DFT-LDA gives cubic CsRbNbI₆ [F-43m] (remark: doubtful: the cell and its end members may not have kept one structure) an energy relative to the composition-weighted average of Cs₂NbI₆ and Rb₂NbI₆ in their Fm-3m forms of 0.378 meV/atom.